First-principles data

compound; symmetry; system; method; result
Al2IrLi; Fm-3m; -; r²SCAN; bandgap calculated with spin–orbit coupling (SOC) 0.00 eV
AgMg5Sn4; P4/mmm; -; r²SCAN; bandgap calculated with spin–orbit coupling (SOC) 0.00 eV
AsCuTe; C2/m; -; HSE06; bandgap calculated with spin–orbit coupling (SOC) 0.00 eV
AsLa6Sb5; C2/m; -; r2SCAN+rVV10; bandgap calculated with spin–orbit coupling (SOC) 0.00 eV
NiPt2Te4; C2/m; -; r²SCAN; bandgap calculated with spin–orbit coupling (SOC) 0.00 eV
Mg0.5Zn0.5GeP2; I-42d; random-alloy phase; HSE06; "bandgap calculated with spin–orbit coupling (SOC) 2.04 eV; theoretical smallest direct band-gap energy Eg,dir 2.07 eV; theoretical band-gap bowing -0.03 eV"
Se6Sn5; C2/m; -; HSE06; bandgap calculated with spin–orbit coupling (SOC) 0.00 eV
Mn8Sc3Ta; P1; -; r²SCAN; bandgap calculated with spin–orbit coupling (SOC) 0.00 eV
In2Pd9Sn; P4/mmm; -; r²SCAN; bandgap calculated with spin–orbit coupling (SOC) 0.00 eV
CrO6PdTe; P42nm; -; r²SCAN; bandgap calculated with spin–orbit coupling (SOC) 0.00 eV
GaPd6Sb; P4/mmm; -; HSE06; bandgap calculated with spin–orbit coupling (SOC) 0.00 eV
Ca2Cu4AuAs3; P-4m2; -; r²SCAN; bandgap calculated with spin–orbit coupling (SOC) 0.00 eV
CrMo3W6; P21/m; -; r²SCAN; bandgap calculated with spin–orbit coupling (SOC) 0.00 eV
Am2NpO6; P-3m1; -; r²SCAN; bandgap calculated with spin–orbit coupling (SOC) 0.00 eV
AuBa2CuSb2; P-6m2; -; r2SCAN+rVV10; bandgap calculated with spin–orbit coupling (SOC) 0.00 eV
Ir5NiZn6; Cmmm; -; r²SCAN; bandgap calculated with spin–orbit coupling (SOC) 0.00 eV
half-Heusler AuLuPb; -; -; r²SCAN; bandgap calculated with spin–orbit coupling (SOC) 0.00 eV
FePt3V2; Cmmm; -; r²SCAN; bandgap calculated with spin–orbit coupling (SOC) 0.00 eV
HfSe0.741S1.259; P-3m1; random-alloy phase; HSE06; "bandgap calculated with spin–orbit coupling (SOC) 1.52 eV; lowest direct bandgap Eg^dir at the computed k-points 2.56 eV; theoretical band-gap bowing 0.21 eV"
TiNbAuGa; Pmmm; -; r²SCAN; bandgap calculated with spin–orbit coupling (SOC) 0.00 eV
As4HfNi2Pd2Ti2; Pm; -; HSE06; bandgap calculated with spin–orbit coupling (SOC) 0.00 eV
AuPaTe4Tl; P21/m; -; HSE06; bandgap calculated with spin–orbit coupling (SOC) 0.00 eV
Pt3Sn4U3; I-43d; -; r²SCAN; bandgap calculated with spin–orbit coupling (SOC) 0.00 eV
N2TeZr2; P-3m1; -; HSE06; bandgap calculated with spin–orbit coupling (SOC) 0.00 eV